DFT results

antiperovskite SrPt3P; r2SCAN; formation energy -0.94 eV/atom
orthorhombic RhBi3 (Cmcm); r²SCAN+rVV10; formation energy -0.08 eV/atom
tetragonal Ga4BAs5 (I-4); GFN1-xTB (tight binding); bulk modulus 68 GPa
MoBrCl3 (P-1); r²SCAN+U+rVV10 shifted to the HSE06 gap; theoretical onset above band gap 0.20 eV; onset of direct absorption at 10 per μm 2.15 eV; direct absorption at 589 nm 7.6 per μm; efficiency of an ideal solar cell 0.5 μm thick by direct absorption 24.3 %
monoclinic Ag2PuCl6 (P21/c); r²SCAN+rVV10; electron mass (normal to the ab plane) 12 m_e; electron mass (along b) 24 m_e; electron mass (along a) 48 m_e
triclinic Cu2ZnSnSSe3 (P1); HSE06; theoretical gap between filled and empty levels 0.919 eV
orthorhombic ZnSnP14 (Pnma); r²SCAN + SOC (remark: The undoped crystal's own electrons and holes change the coefficient by 10 μV/K or more up to 10¹⁸ per cm³ at 900 K, and the second set's often at heavier doping and lower temperature too. Those values hang on the gap, and on giving electrons and holes the same relaxation time. r2SCAN usually makes a gap too narrow. In the DFT code and without spin-orbit coupling, HSE06 gives these bands a gap of 1.88 eV); undoped Seebeck coefficient (900 K) -406 μV/K
Au4Zn3In (P4/mmm), neutral Zn vacancy (site 2 of 3), 32-atom cell, from the pure elements; r2SCAN; formation energy 0.38 eV
cubic Mg6ZrS8 (Fm-3m), n-type conduction; r²SCAN + SOC; Seebeck coefficient at 600 K (doping 1e+18 per cm³) -734 μV/K; Seebeck coefficient at 600 K (doping 1e+19 per cm³) -536 μV/K; Seebeck coefficient at 600 K (doping 1e+20 per cm³) -338 μV/K; Seebeck coefficient at 600 K (doping 1e+21 per cm³) -145 μV/K
trigonal BaTaSbO6 (P-31c), at 300 K; r2SCAN; lattice thermal conductivity within one 100 nm grain (a) 4.2 W/(m K); lattice thermal conductivity within one 100 nm grain (b) 4.2 W/(m K); lattice thermal conductivity within one 100 nm grain (c) 1.7 W/(m K)
tetragonal TaMo4 (I4/mmm); r2SCAN; volume 16.1 Å³/atom
(NH4)2In2B2P4O16(OH)2 (P-1); r2SCAN; theoretical least direct gap 5.18 eV